DFT results

Compound & Space group & System & Method & Result \\
\hline
SiBCP & P3m1 & carriers: electrons & PBEsol, with HSE06's band energies & percentage of n-type resistivity due to acoustic-phonon scattering, rounded to the nearest 5% 35 %; HSE06 electron DOS effective mass 0.58 mₑ \\
tetragonal copper zinc aluminum telluride (CuZn$_{2}$AlTe$_{4}$) & I$\bar{4}$2m & - & PBEsol, with HSE06's band energies & percentage of n-type resistivity due to acoustic-phonon scattering, rounded to the nearest 5% 5 %; electron momentum relaxation time 110 fs; electron mobility μ$_{e}$ along the most favorable axis, from full electron–phonon matrix elements 1300 cm2/V·s; magnitude of the Seebeck coefficient at an electron concentration of 10¹⁸ cm⁻³ in that model 220 μV/K; HSE06 electron DOS effective mass 0.14 mₑ; basal-plane electron mobility (tetragonal, trigonal or hexagonal crystal) 1300 cm2/V·s \\